DFT results

monoclinic BaPt2S4 (P2_1/m), at T = 600 K by r2SCAN → phonon frequency below which 50% of the heat is carried 40 cm^-1, phonon frequency below which 90% of the heat is carried 157 cm^-1
monoclinic YAsO3 (C2/c) by r2SCAN+rVV10 → magnetization M 0.00 μ_B/atom
VRh4Zn2In (P4/mmm) by r2SCAN → first-neighbor distance r(Rh–Zn) 2.59 Å, first-neighbor distance r(V–Rh) 2.59 Å, first-neighbor distance r(Rh–In) 2.69 Å
chalcopyrite CuInSe2 (I-42d), Ni at the Cu position (NiCu), sublattice concentration 1/8 by PBEsol (remark: doubtful: the moment doesn't fit the electron count, so bands are partly filled on this k-mesh) → net spin magnetization integrated over the cell 0.866 Bohr magnetons, largest local magnetic moment (spin contribution) 0.554 Bohr magnetons
Ca2Mg3Pt2In (Cm) by r2SCAN → intraband plasma frequency 4.20 eV, rms electron group velocity at E_F 5.49 ×10⁵ m/s, figure of merit ρ_0λ 16.9 ×10⁻¹⁶ Ω m², plasma frequency along the direction where it is lowest 2.91 eV, largest principal value of ω_p 4.94 eV, product of bulk resistivity and mean free path (ρ_0λ) along the optimal axis 13.6 ×10⁻¹⁶ Ω m²
(10-10)-oriented hexagonal Ti2Al surface (P-62m), film 4.3 angstroms in thickness by r2SCAN → nearest-neighbor distance averaged over all atoms 2.729 Å, film thickness measured between the outermost atomic centers 2.798 Å, shortest interatomic contact 2.721 Å
D019 MoCo3 (P6_3/mmc), single Co ↔ Mo site swap, charge: 0 by r2SCAN → formation energy of a close antisite pair 1.41 eV
triclinic C15H15Br2Cu2N3O3 (P-1) by r2SCAN+rVV10 → mean Bader charge on nitrogen atoms -1.25 e, mean Bader charge on hydrogen atoms 0.07 e, mean Bader charge on copper atoms 0.64 e, mean Bader charge on carbon atoms 0.40 e, mean Bader charge on oxygen atoms -1.12 e, mean Bader charge on bromine atoms -0.64 e
tetragonal CuCdF4 (I4/mcm) by r2SCAN → average Cu vibrational frequency ω_av 215 cm^-1, average Cd vibrational frequency ω_av 135 cm^-1, average F vibrational frequency ω_av 292 cm^-1
tetragonal CoZn4 (I4/m) by r2SCAN → saturation magnetic polarisation J_s 0.18 T, spin polarization at the Fermi level 63 %
monoclinic WMoSSe3 (P2_1/m), 2D form, 1-layer-thick film by HSE06+BSE → binding energy of the lowest zero-momentum exciton 0.505 eV, photon energy of the first optically allowed exciton resonance 1.666 eV
rhombohedral Sn2Ge3S2Se3 (R3m), P = 1 GPa by r2SCAN → unit cell dimension a 3.949 Å, c 52.56 Å, mass per unit volume 5.308 g/cm^3, nearest-neighbor distance averaged over all atoms 2.667 Å, shortest center-to-vertex distance in the S coordination polyhedron 2.570 Å, longest S–neighbour distance in the first coordination sphere 3.010 Å
tetragonal CdIn2GeAs4 (I-42m), Sb at the Ge position (SbGe), in the growth regime where the defect forms most readily by r2SCAN+rVV10 with HSE06 band edges → E_f(q = +1, E_F = E_VBM) 0.19 eV, E_f(q = 0, E_F = E_VBM) 0.66 eV
cubic Sr4GeAs4 (P-43n) by r2SCAN+rVV10 → shear modulus 29.6 GPa, Young modulus 73.5 GPa, ν 0.24, mass per unit volume 4.59 g/cm^3, bulk modulus 47.6 GPa, universal anisotropy index A^U 0.13
orthorhombic SbAsTe3 (Pnma), 2D form, 1-layer-thick film by HSE06+D3 → cleavage energy E_cl 0.28 J/m2
orthorhombic Ni2Cu2Zn3 (Cmmm) by r2SCAN → modulus of the copper nuclear quadrupole coupling e²Qq/h 10.6 MHz, highest pure quadrupole resonance frequency of copper 5.29 MHz
tetragonal TiMo7 (P4/mmm), neutral Ti vacancy (VTi), 32-atom supercell, Mo-rich conditions by SevenNet-l3i5 (machine-learned potential) → defect formation enthalpy ΔH_f 3.07 eV
monoclinic NbOI2 (C2) by r2SCAN+rVV10 → one-dimensional r.m.s. amplitude of vibration of niobium atoms at 0 K 0.036 Å, one-dimensional r.m.s. amplitude of vibration of oxygen atoms at 0 K 0.062 Å, one-dimensional r.m.s. amplitude of vibration of iodine atoms at 0 K 0.040 Å
orthorhombic BaNi5Si2 (Immm) by r2SCAN → intraband plasma frequency 3.44 eV, rms electron group velocity at E_F 3.42 ×10⁵ m/s, figure of merit ρ_0λ 15.9 ×10⁻¹⁶ Ω m², plasma frequency along the direction where it is lowest 2.80 eV, largest principal value of ω_p 4.18 eV, product of bulk resistivity and mean free path (ρ_0λ) along the optimal axis 12.9 ×10⁻¹⁶ Ω m²
Na3GaS3 (P21/c), (10-2) surface, ending in Na over Na, from the bulk band edges by r2SCAN → surface electron affinity (EA) 1.27 eV
spinel MgRh2O4 (Fd-3m), electrons by r2SCAN + SOC → 600 K Seebeck coefficient when doped to 1e+18 carriers per cubic centimeter -685 μV K⁻¹, 600 K Seebeck coefficient when doped to 1e+19 carriers per cubic centimeter -486 μV K⁻¹, 600 K Seebeck coefficient when doped to 1e+20 carriers per cubic centimeter -291 μV K⁻¹, 600 K Seebeck coefficient when doped to 1e+21 carriers per cubic centimeter -120 μV K⁻¹
NaPtPS4 (I4/mcm) by r2SCAN+D3(BJ)-ATM → one-third of the trace of the high-frequency dielectric tensor 5.154, directionally averaged long-wavelength refractive index 2.270
monoclinic Al2Si2O7 (P2_1/m) by HSE06 → calculated minimum direct band gap 6.409 eV
tetragonal Ce2SnH2 (I4/mmm) by r2SCAN → density of states at the Fermi level 0.23 per eV per atom